Calculated properties

When Ga3SiCN3 [Pm] is calculated with hybrid DFT (HSE06), the calculated smallest valence-to-conduction band separation at the same k-point is 3.85 eV.

We ran DFT (r2SCAN) on InPdNiMg [#216] and found that its R at λ = 450 nm is 44 %, its R at λ = 550 nm is 54 %, its R at λ = 633 nm is 50 % and its R at λ = 650 nm is 50 %.

When the (010) facet of Ru2Ca2O7 [#46] (terminated by half a layer of O, with half a layer of Ca2Ru2, half a layer of O and O beneath, from the bulk band edges) is calculated with DFT (r2SCAN), the surface electron affinity (EA) is 5.0 eV.

We ran DFT (LDA) on Al2InScN4 [#115] ((001) biaxial strain, ε = +0.8%) and found that its calculated VBM–CBM gap is 1.9 eV.